| formula | symmetry | theory | result |
|---|---|---|---|
| TlAgMgCdSe4 | P2221 | r²SCAN | unit-cell volume (16 atoms) 453.8 Å³; volume per atom 28.36 Å³ |
| triclinic C12H44Cl6N6O4 | #2 | r²SCAN+rVV10 | unit cell volume 635.8 Å³; number of formula units Z 1 |